Calculated properties

Within PET-OMAD-S (machine-learned potential), orthorhombic SiSO (#24) is found to have a unit-cell volume (12 atoms) of 219.1 Å³.
cubic Mg$_{15}$Pr$_6$Fe$_8$C (#225) was studied in PBE, where its unit-cell volume equals 2546 Å³ and its number of formula units Z equals 4.